{"compound": "CoPt4Ni", "space_group": "P4/mmm", "system": "+2.25% uniaxial strain along [100]", "method": "EAM (force field)", "strain energy [meV per atom]": 3.726, "σ_uniaxial (tensile > 0) [GPa]": 3.801}
{"compound": "Zn2SSe", "space_group": "I-42d", "system": "+1% biaxial strain in the (110) plane", "method": "r2SCAN+D4", "strain energy [meV per atom]": 1.792, "average in-plane stress (σ_xx + σ_yy)/2 (tensile > 0) [GPa]": 1.364}
{"compound": "Mn3B4", "space_group": "Immm", "system": "-2.4% biaxial strain in the (100) plane", "method": "MACE-MPA-0 (machine-learned potential)", "strain energy [meV per atom]": 17.10, "average in-plane stress (σ_xx + σ_yy)/2 (tensile > 0) [GPa]": -15.38}
{"compound": "Pt2SSe", "space_group": "P-4m2", "system": "-3% uniaxial strain along [110]", "method": "r²SCAN", "strain energy [meV per atom]": 1.929, "σ_uniaxial (tensile > 0) [GPa]": -0.988}
{"compound": "InGaPAs", "space_group": "Cm", "system": "+3% uniaxial strain along [001]", "method": "LDA", "strain energy [meV per atom]": 6.373, "σ_uniaxial (tensile > 0) [GPa]": 2.882}
{"compound": "Zr3In2S6", "space_group": "C2/m", "system": "-0.75% biaxial strain in the (010) plane", "method": "PET-OMAD-S (machine-learned potential)", "strain energy [meV per atom]": 0.753, "average in-plane stress (σ_xx + σ_yy)/2 (tensile > 0) [GPa]": -0.712}
{"compound": "In3Ga2P4As", "space_group": "Imm2", "system": "-1.5% biaxial strain in the (001) plane", "method": "r2SCAN+rVV10", "strain energy [meV per atom]": 3.698, "average in-plane stress (σ_xx + σ_yy)/2 (tensile > 0) [GPa]": -1.695}
{"compound": "Ga2Al4N3As3", "space_group": "Cm", "system": "+0.8% uniaxial strain along [100]", "method": "HSE", "strain energy [meV per atom]": 0.322, "σ_uniaxial (tensile > 0) [GPa]": 0.871}
{"compound": "LaCo3Pd2", "space_group": "Cmmm", "system": "-1% uniaxial strain along [010]", "method": "MACE-MPA-0 (machine-learned potential)", "strain energy [meV per atom]": 0.620, "σ_uniaxial (tensile > 0) [GPa]": -1.198}
{"compound": "CdInAsS", "space_group": "R3m", "system": "+1.5% uniaxial strain along [0001], other dimensions held", "method": "r2SCAN-L", "strain energy [meV per atom]": 1.539, "σ_uniaxial (tensile > 0) [GPa]": 1.513}
{"compound": "Rb4MoS4", "space_group": "P-43m", "system": "+1.2% shear strain between [110] and [001]", "method": "SevenNet-l3i5 (machine-learned potential)", "strain energy [meV per atom]": 0.058, "shearing stress [GPa]": 0.046}
{"compound": "Cs2Hg2Te3", "space_group": "C2/m", "system": "+1.5% shear strain between [100] and [010]", "method": "PET-OMat-S (machine-learned potential)", "strain energy [meV per atom]": 0.189, "shearing stress [GPa]": 0.091}